Computed values

| formula | space group | method | valence spin splitting [meV] | valence spin splitting coefficient α [eV Å] | conduction spin splitting [meV] | conduction spin splitting coefficient α [eV Å] |
|---|---|---|---|---|---|---|
| Ac2MgGeO6 | P4/mmm, No. 123 | r2SCAN with spin–orbit coupling | 0.00 | 0.00 | 0.00 | 0.00 |